DFT results

With DFT (r2SCAN), we obtain for rhombohedral Hf8C4N (R-3m) a conventional cell volume (hexagonal axes, Z = 3) of 583.4 Å³.
With DFT (PBEsol), we obtain for Ni3Fe (I4/mmm) a cell volume (8 atoms) of 84.74 Å³.
With DFT (PBEsol), we obtain for Na2TlPBr6 (R-3) a cell volume V (hexagonal axes) of 962.8 Å³, a number of formula units Z of 3 and a volume per atom of 32.09 Å³.
With DFT (r2SCAN), we obtain for orthorhombic HfTi2O (Cmmm) a cell volume of 116.0 Å³ and a number of formula units Z of 2.
Calculations on NaCl-type BaO with PBE+D3 yield a unit-cell volume of 176.1 Å³ and a number of atoms in the cell of 8.
With DFT (r2SCAN), we obtain for rhombohedral ordered GeS0.2Te0.8 (R3m) (remark: doubtful: two programs disagree under PBEsol) a unit cell volume (hexagonal axes, 30 atoms) of 1047 Å³.
With DFT (r2SCAN), we obtain for tetragonal CsPb2Cl5 (I4/mcm) a unit cell volume (32 atoms) of 998.1 Å³ and a volume per atom of 31.19 Å³.
Calculations on trigonal Ba8Ta7O24 (P3m1) with DFT (r2SCAN) yield a volume of the unit cell of 563.2 Å³, a number of formula units Z of 1 and a volume per atom of 14.44 Å³.
Calculations on tetragonal Cs5Ta2Nb3O10F10 (I4/m) with DFT (r2SCAN) yield a volume of the unit cell of 2118 Å³, a number of formula units Z of 4 and a volume per atom of 17.65 Å³.
With SCAN, we obtain for rutile HfO2 a cell volume of 73.65 Å³ and a number of formula units Z of 2.
Calculations on orthorhombic Na2W2O7 (Cmce) with DFT (PBEsol) yield a unit-cell volume (Z = 8) of 1274 Å³ and a volume per atom of 14.48 Å³.
Calculations on monoclinic CsKAuP (P2_1/m) with PET-OMAD-S (machine-learned potential) yield a cell volume (8 atoms) of 242.6 Å³.
Calculations on hexagonal HfZrGeN (P-6m2) with DFT (r2SCAN) yield a unit cell volume of 124.2 Å³ and a number of atoms in the cell of 8.
Calculations on tetragonal CsPd2P4 (I4/mmm) with DFT (r2SCAN) yield a unit-cell volume of 288.1 Å³ and a number of formula units Z of 2.
Calculations on monoclinic Al2AsP (P2_1/m) with DFT (PBE) yield a cell volume of 183.7 Å³ and a number of formula units Z of 2.
Calculations on YPt5P (P4/mmm) with DFT (PBEsol) yield a volume of the unit cell (7 atoms) of 112.2 Å³.
Calculations on cubic GaBAl6N8 (F-43m) with PET-OMat-S (machine-learned potential) yield a volume of the conventional unit cell of 652.9 Å³, a number of atoms in the cell of 64 and a volume per atom of 10.20 Å³.
With SCAN, we obtain for tetragonal NbPt2 (I4/mmm) a unit cell volume of 95.77 Å³ and a number of atoms in the cell of 6.
Calculations on InGaSSe (Cm) with PBE+D3(BJ) yield a volume of the unit cell of 810.3 Å³, a number of atoms in the cell of 32 and a volume per atom of 25.32 Å³.
With DFT (PBEsol), we obtain for monoclinic Fe2Ga2Si (C2/m) a volume of the unit cell (Z = 2) of 128.4 Å³.
Calculations on InGaBr6 (C2) with PET-MAD-S 1.6+D3(BJ) (machine-learned potential) yield a unit cell volume of 468.8 Å³ and a number of formula units Z of 2.
With DFT (r2SCAN), we obtain for NaTaO3 (R-3) a volume of the unit cell (hexagonal axes, 30 atoms) of 384.7 Å³.
Calculations on TlGe3SbTe5 (Cm) with r2SCAN+rVV10 yield a unit cell volume of 593.4 Å³ and a number of atoms in the cell of 20.
Calculations on tetragonal Hg3Zn4Te7 (I-4m2) with PET-OMAD-S (machine-learned potential) yield a volume of the conventional unit cell (Z = 2) of 859.5 Å³ and a volume per atom of 30.70 Å³.
Calculations on tetragonal AgCu2SnSe4 (I-42m) with SevenNet-l3i5 (machine-learned potential) yield a unit cell volume of 397.1 Å³ and a number of formula units Z of 2.
Calculations on orthorhombic SrHg2Si2 (Imm2) with SevenNet-l3i5 (machine-learned potential) yield a unit cell volume of 233.4 Å³ and a number of formula units Z of 2.
With DFT (PBEsol), we obtain for tetragonal YCo2Si2 (I4/mmm) a unit cell volume (10 atoms) of 142.7 Å³.
With r2SCAN+rVV10, we obtain for rhombohedral Ba2NCl (R-3m) a cell volume V (hexagonal axes, Z = 3) of 327.2 Å³.
With hybrid DFT (HSE06), we obtain for rhombohedral Zn2Ti3O8 (R-3m) a cell volume (hexagonal axes, Z = 6) of 841.6 Å³ and a volume per atom of 10.79 Å³.
With SCAN, we obtain for Ba2SbNbO6 (P4/mmm) a cell volume of 150.5 Å³ and a number of atoms in the cell of 10.
Calculations on Al3B5N8 (C2) with rev-vdW-DF2 yield a conventional cell volume (32 atoms) of 280.3 Å³.
With PET-OMat-S (machine-learned potential), we obtain for orthorhombic FeMnB2 (Pmn2_1) a unit-cell volume of 65.51 Å³ and a number of formula units Z of 2.